Computed values

With r²SCAN, we obtain for NiCuAuZn (space group Pmmm) a real dielectric function ε1(633 nm) of -5.2 and an absorptive part ε2 of the complex permittivity for 633 nm light of 24.

Calculations on Ni3FeSe4 (space group P-43m) with r²SCAN yield a number of electrons in occupied 3d states per Ni atom of 8.7, a mean energy of the filled nickel 3d states measured from the Fermi level of -2.01 eV, a number of electrons in occupied 3d states per Fe atom of 6.6, a mean energy of the filled iron 3d states measured from the Fermi level of -3.17 eV, a number of electrons in occupied 4p states per Se atom of 4.5 and a mean energy of the filled selenium 4p states measured from the Fermi level of -4.03 eV.

With r²SCAN+rVV10, we obtain for Bi3GaCs6 (space group P21/m, no. 11) an energy above the convex hull of 0.0 meV atom⁻¹, a cohesive energy of 2.09 eV atom⁻¹, a ρ_calc of 5.46 g cm⁻³ and a formation energy with SOC of -0.557 eV atom⁻¹.

Calculations on GaNiCaBa (space group R3m, no. 160) with r²SCAN+rVV10 yield an E_exf per unit area of 39.9 meV/Å², a per-atom exfoliation energy of 154 meV atom⁻¹, an exfoliation energy for a more favorable stacking order of 40.4 meV/Å², a N(EF) of the monolayer of 0.94 per eV per atom and a vacuum level difference between the two sides of the monolayer of 0.16 eV.

Calculations on Cs2InAlF6 (space group Fm-3m) with HSE yield a magnetic moment per atom of 0.00 μ_B/atom.

Calculations on In5MgCa4 (space group P4/mmm, no. 123) with r²SCAN yield an elastic constant C11 of 48.4 GPa, an elastic constant C12 of 30.7 GPa, an elastic constant C13 of 36.5 GPa, an elastic constant C33 of 50.6 GPa, an elastic constant C44 of 37.0 GPa and an elastic constant C66 of 33.3 GPa.

With r²SCAN shifted to the HSE06 gap, we obtain for SrLaGaO4 (space group I4mm) an E_onset (direct absorption, α = 1/μm) of 5.36 eV, a theoretical absorption threshold measured from the band-gap energy of 0.58 eV, an E_onset (direct absorption, α = 10/μm) of 6.29 eV, a linear absorption coefficient (direct transitions, 589 nm) of 0.00 per μm and an ideal solar cell efficiency η (thickness L = 0.5 μm, direct absorption) of 0.0 %.

With r²SCAN, we obtain for the v_Sr^0 defect in Al2Pt3Sr (space group P6/mmm, no. 191) (in the strontium-rich limit) an energy of formation of 3.10 eV.

With isotropic Eliashberg theory in r²SCAN, we obtain for Ti2CO (space group R-3m) (spin-orbit: if heavy) a Tc from the isotropic Eliashberg equations using r2SCAN with any SOC correction applied of 1.3 K.

Calculations on W3Nb4Ta (space group Pmna, no. 53) with r²SCAN yield a L* value of 80, a CIELAB a* of 0.00, a CIE b* of 2 and a colour coordinate C* (CIELAB) of 2.

With r²SCAN with HSE06 band edges, we obtain for CaSi on BeTe(110) (remark: this method failed a lab check: a barrier's change between two contacts on one III–V crystal; this method failed a lab check: a barrier's change between two nitrides or other such compounds on Si or Ge) a Schottky barrier to the conduction band of 1.79 eV and a Schottky barrier to the valence band of 0.62 eV.

Calculations on Mg2ZnO3 (space group P-3m1) with r²SCAN yield an enthalpy of formation of -2.49 eV atom⁻¹.

With r²SCAN, we obtain for the Pb_Mg defect (13-fold site) in Ga2PtMg6 (space group P31m, no. 157) (substitution level 1/36) (remark: doubtful) a substitution energy of 0.52 eV.

Calculations on Al3Zn4MgLa2 (space group P-4m2, no. 115) with r²SCAN yield an unscreened Drude plasma energy of 4.49 eV, a lowest principal unscreened plasma frequency of 3.75 eV, a lowest-energy plasmon of 12.87 eV, a plasmonic figure of merit −ε′/ε″ at 633 nm of 0.04, a solar absorptance αs (opaque) of 40 % and a VLT (10 nm film) of 20 %.

Calculations on Al2NP (space group Pmn21, no. 31) (under biaxial strain of +1% in the (001) plane) with HSE yield a theoretical minimum vertical band gap of 1.079 eV.

Calculations on Nb4GaSi (space group P4/mcc) with r²SCAN yield an incompressibility of 188 GPa.

With r²SCAN with HSE06 band edges, we obtain for the Cu_Zn defect in stannite ZnCu2SiS4 (growth conditions most conducive to defect formation) a formation energy at the VBM for charge state 0 of 0.10 eV and a formation energy at the VBM for charge state -1 of 0.90 eV.

With r²SCAN+rVV10, we obtain for NpYK2Se4 (space group P2/m, no. 10) an electron effective mass of 0.51 m₀.

With r²SCAN, we obtain for Ba3V2O18P4 (space group P-1, no. 2) an elastic constant C11 of 125 GPa, an elastic constant C12 of 35.0 GPa, an elastic constant C13 of 33.8 GPa, an elastic constant C22 of 109 GPa, an elastic constant C23 of 40.7 GPa and an elastic constant C33 of 96.7 GPa.

With HSE, we obtain for the N_O defect in MgO (remark: N_O(+4) may not be converged) a trap level Et − Ev (4+/3+) of 0.21 eV and a trap depth Ec − Et (4+/3+) of 6.33 eV.

With HSE, we obtain for a N_O-N_O pair in cuprite (Cu2O) a trap level Et − Ev (+/0) of 0.10 eV, a trap depth Ec − Et (+/0) of 1.93 eV, a trap level Et − Ev (0/-) of 0.52 eV, a trap depth Ec − Et (0/-) of 1.51 eV, a trap level Et − Ev (-/2-) of 1.24 eV and a trap depth Ec − Et (-/2-) of 0.79 eV.

Calculations on amorphous gallium germanium oxide (Ge/(Ga+Ge) = 0.21) with r²SCAN+rVV10 (remark: a learned potential made the glass) yield a density d of 5.00 g cm⁻³.

Calculations on In2C (space group P-3m1, no. 164) with r²SCAN yield a ρ_calc of 7.52 g cm⁻³, a decomposition energy (negative if stable) of 775 meV atom⁻¹, a cohesive energy of 3.36 eV atom⁻¹ and an electronic DOS g(EF) of 0.30 per eV per atom.

With r²SCAN+rVV10, we obtain for La2NICl2 (space group C2/m, no. 12) a first-neighbor distance r(La–N) of 2.37 Å, a first-neighbor distance r(La–Cl) of 2.88 Å and a first-neighbor distance r(La–I) of 3.32 Å.

With r²SCAN, we obtain for Al2ZnMn (space group I-4m2, no. 119) an elastic constant C11 of 161 GPa, an elastic constant C12 of 61.6 GPa, an elastic constant C13 of 57.6 GPa, an elastic constant C33 of 204 GPa, an elastic constant C44 of 89.8 GPa and an elastic constant C66 of 97.6 GPa.

Calculations on Pt2Ba (space group P6/mmm, no. 191) with r²SCAN yield an unscreened plasma frequency of 1.13 eV, a root-mean-square Fermi velocity of 3.43 ×10⁵ m/s, a product of resistivity and mean free path of 165 ×10⁻¹⁶ Ω m², a minimum plasma frequency of 1.13 eV, an ωp,max of 1.14 eV and a ρ0λ along the best axis of 153 ×10⁻¹⁶ Ω m².

With HSE, we obtain for the (110) facet of parakeldyshite (ZrNa2Si2O7) (terminated by O over Na, from the bulk band edges) a surface electron affinity χ of 0.70 eV.

With r²SCAN with HSE06's shift, we obtain for a-Si-Al-O-N (cation ratio Si:Al = 53:47, N/(N+O) = 0.22) (remark: a learned potential made the glass) a theoretical Tauc optical gap of 5.423 eV and a RI at 633 nm of 1.691.

Calculations on CuPt2Rh2 (space group C2/m, no. 12) with r²SCAN yield a cell volume per atom of 14.0 Å³/atom.

Calculations on the (110) facet of Cs2HgTe2O6 (space group C2/m, no. 12) with r²SCAN yield an E_surf of 0.18 J/m².

Calculations on AuCs2As (space group Cmcm, no. 63) (6 GPa) with rev-vdW-DF2 yield a theoretical minimum vertical band gap of 0.579 eV.

Calculations on EuB2O4 (space group Pbcn) with r²SCAN and HSE06 yield a highest polar longitudinal optical phonon frequency of 1591 cm-1.